MnBrF (space group P2_1/m, No. 11) was studied in r2SCAN+U+rVV10, where its formation energy equals -2.05 eV/atom. Within HSE06 + SOC, the AlGaN (Al fraction 0.4375)/AlN heterojunction, coherently strained to (0001)-oriented AlN is found to have an electron barrier from the first layer into the second of 0.896 eV, a calculated first layer's gap of 4.265 eV and a calculated second layer's gap of 5.636 eV.